{"compound": "hexagonal AuCu3", "space_group": "P6_3/mmc", "method": "DFT-r2SCAN", "energy above hull [meV/atom]": 8, "cohesive energy [eV/atom]": 3.81, "states at Fermi level [per eV per atom]": 0.31, "unenhanced Sommerfeld coefficient [mJ/(mol K²)]": 2.92, "density [g/cm³]": 12.36, "formation energy with spin-orbit coupling [eV/atom]": -0.045, "measured": "AuCu3 (phase not stated): formation enthalpy = -6.84 kcal/mol, or -0.0742 eV/atom (298.15 K); AuCu3 (Fm-3m): Sommerfeld coefficient = 2.72 mJ/(mol K²) (disordered)"}